Computed values

Formula, Symmetry, Functional, Volume [Å³ per atom]
monoclinic NiNbHfGe2, "C2/m, monoclinic", DFT (r2SCAN), 15.7